According to GGA-PBEsol, Sn7S5Se2 [R-3m, rhombohedral] has a unit cell volume (hexagonal axes, Z = 3) of 1024 Å³ and a volume per atom of 24.39 Å³.

At the GGA-PBE level, NaYAu2 [Cmcm, orthorhombic] shows a unit cell volume of 368.6 Å³ and a number of formula units Z of 4.

According to r²SCAN, SrBiBS4 [P21/m, monoclinic] has a unit cell volume of 307.2 Å³ and a number of atoms in the cell of 14.

At the revPBE+D3 level, fcc calcium shows a unit cell volume (4 atoms) of 160.8 Å³.